{"compound": "SmFe2Ge2", "space_group": "No. 139", "method": "r2SCAN", "avg. spin mag. moment per Fe (own + induced) [μB]": 2.65}
{"compound": "Sc2Mg2Ti", "space_group": "No. 139", "method": "r2SCAN", "remark": "The state that began with all its spins parallel has lost its moments, and lies 107 meV per spin above this order in r2SCAN, which is far less than parallel spins do in the model. So its spins don't follow the model, and none of these values can be relied on", "avg. spin mag. moment per Ti (own + induced) [μB]": 1.24}
{"compound": "BiAlRuO6", "space_group": "P42nm", "method": "r2SCAN", "avg. spin mag. moment per Ru (own + induced) [μB]": 2}
{"compound": "ordered ZrFeRhGa0.5Al0.5", "space_group": "No. 115", "method": "r2SCAN", "avg. spin mag. moment per Fe (own + induced) [μB]": 2.29}
{"compound": "Cs2NaFeF6", "space_group": "No. 225", "method": "r2SCAN+U", "avg. spin mag. moment per Fe (own + induced) [μB]": 5}
{"compound": "yavapaiite-type BaMo(PO4)2", "method": "r2SCAN+U", "avg. spin mag. moment per Mo (own + induced) [μB]": 2}
{"compound": "Sc8FeGa2", "space_group": "No. 12", "method": "r2SCAN", "avg. spin mag. moment per Fe (own + induced) [μB]": 2.97}
{"compound": "KPbCoCl5", "space_group": "No. 15", "method": "r2SCAN+U+rVV10", "avg. spin mag. moment per Co (own + induced) [μB]": 3}
{"compound": "SrCaMnF6", "space_group": "No. 149", "method": "r2SCAN+U", "avg. spin mag. moment per Mn (own + induced) [μB]": 5}
{"compound": "Sr2MnSn2O8", "space_group": "No. 12", "method": "r2SCAN+U", "avg. spin mag. moment per Mn (own + induced) [μB]": 3}
{"compound": "LiTiCl4", "space_group": "No. 10", "method": "r2SCAN+U+rVV10", "avg. spin mag. moment per Ti (own + induced) [μB]": 1}
{"compound": "Sr2RhHfO6", "space_group": "C2/m", "method": "r2SCAN", "avg. spin mag. moment per Rh (own + induced) [μB]": 1}
{"compound": "Na6NiF8", "space_group": "Fm-3m", "method": "r2SCAN+U", "avg. spin mag. moment per Ni (own + induced) [μB]": 2}
{"compound": "Cu3V4O12", "space_group": "No. 204", "method": "r2SCAN", "avg. spin mag. moment per V (own + induced) [μB]": 0.25}
{"compound": "TiCrP", "space_group": "No. 189", "method": "r2SCAN", "avg. spin mag. moment per Cr (own + induced) [μB]": 0.28}
{"compound": "SrCu(SO4)2", "space_group": "No. 2", "method": "r2SCAN+U", "avg. spin mag. moment per Cu (own + induced) [μB]": 1}